First-principles data

formula & symmetry & theory & calculated band gap E$_g$ [eV] \\
\hline
Li$_2$Sn(OH)$_6$·2H$_2$O & P2$_1$/c, No. 14 & HSE06 hybrid DFT & 6.3 \\
CuAgCdSnSe$_4$ & I$\bar{4}$, No. 82 & revPBE0+SOC & 1.2 \\